First-principles data

Task: estimate the a model fitted to full electron-phonon transport (PBEsol, on bands fitted to HSE06's, with spin-orbit coupling) result for Cu2MgSiTe4 (I-42m).
Answer: optimal orientation-averaged n-type S²σ from a model fitted to full e-ph matrix elements 18 μW/(cm K²)

Task: estimate the a model fitted to full electron-phonon transport (PBEsol, on bands fitted to HSE06's) result for trigonal Li2MgO2 (P-3m1, trigonal).
Answer: optimal orientation-averaged n-type S²σ from a model fitted to full e-ph matrix elements 4.9 μW/(cm K²)

Q: What does a model fitted to full electron-phonon transport (PBEsol, on bands fitted to HSE06's) give for tetragonal In2AlP3 (I-4m2, tetragonal)?
A: The optimal orientation-averaged n-type S²σ from a model fitted to full e-ph matrix elements is 12 μW/(cm K²).